DFT results

* CaCuSb (space group P63/mmc, hexagonal): r2SCAN onset of interband transitions 1.42 eV, percentage of solar radiation absorbed by an opaque slab 54 %, fraction of daylight transmitted by a 10-nm-thick film 16 %, spectral width of the hyperbolic regime 0.00 eV, mean imaginary part of the interband dielectric function from 800 to 2500 nm 0.33
* I6K2O18Ti (space group R-3, rhombohedral): r2SCAN strongest IR peak position 620 cm⁻¹, absolute infrared intensity of the most intense band 8790 km/mol, infrared intensity sum 25809 km/mol, highest polar LO phonon frequency 830 cm⁻¹
* PtRh4Y5 (space group P4/mmm, tetragonal): r2SCAN shortest Y–Rh distance 2.96 Å, shortest Y–Pt distance 2.99 Å
* C2H6O6Zn (space group P21/c, monoclinic): r2SCAN+rVV10 elastic modulus c44 16.8 GPa, elastic modulus c55 15.5 GPa, elastic modulus c66 17.1 GPa, elastic modulus c15 -7.7 GPa, elastic modulus c25 -2.8 GPa, elastic modulus c35 -0.7 GPa
* Co2LaP2 (space group P4/nmm, tetragonal): r2SCAN main component Vzz of the EFG tensor at La -0.51 ×10²¹ V/m², EFG asymmetry parameter η at the La site 0.00, La quadrupolar coupling constant CQ (absolute value) 2.54 MHz, highest zero-field quadrupole resonance frequency of the La nuclei 0.544 MHz
* La2RuSn2 (space group C2/m, monoclinic): r2SCAN magnetization 0.035 T, electron spin polarisation at εF 20 %
* BaO6Te2(110) (space group Cmcm, orthorhombic), top layer O (out of BaO), then Te, 2 O, Ba (out of BaO) and 2 O, from the bulk band edges: r2SCAN conduction band minimum below the vacuum level 3.5 eV
* Ag6CaF8 (space group R-3, rhombohedral): r2SCAN+SOC (remark: The undoped crystal's own electrons and holes change the coefficient by 10 μV/K or more up to 10¹⁸ per cm³ at 600 K and up to 10¹⁹ at 900 K, and the second set's often at heavier doping and lower temperature too. Those values, of which some even have their sign reversed, hang on the gap, and on giving electrons and holes the same relaxation time. r2SCAN usually makes a gap too narrow. HSE06 gives these bands a gap of 2.36 eV; The holes are so heavy that they may hop rather than move in bands, which the calculation assumes) intrinsic electrical conductivity in the a direction divided by the relaxation time at 600 K 0.00071 ×10¹⁸ per Ω m s, intrinsic electrical conductivity in the a direction divided by the relaxation time at 900 K 0.037 ×10¹⁸ per Ω m s, intrinsic σ/τ along c at 600 K 0.00060 ×10¹⁸ per Ω m s, intrinsic σ/τ along c at 900 K 0.031 ×10¹⁸ per Ω m s
* Al4MgRh (space group Pmma, orthorhombic): r2SCAN average volume of magnesium atoms by Bader partitioning 7.1 Å^3, average volume of rhodium atoms by Bader partitioning 37.9 Å^3, average volume of aluminum atoms by Bader partitioning 14.4 Å^3
* Ba3YFe2O9 (space group P-3m1): r2SCAN+U Ba 5d PDOS at EF (states/eV/Ba atom) 0.004, Y 4d PDOS at EF (states/eV/Y atom) 0.048, Fe 3d PDOS at EF (states/eV/Fe atom) 0.19, O 2p PDOS at EF (states/eV/O atom) 0.21
* MgOSrTe (space group P63mc, hexagonal): HSE06 frequency of the lowest Γ-point optical mode (negative values denote imaginary frequencies) 50.07 cm⁻¹
* Cd2MgTe6Zn3 (space group P3m1, trigonal): PBEsol frequency of the lowest Γ-point optical mode (negative values denote imaginary frequencies) 20.03 cm⁻¹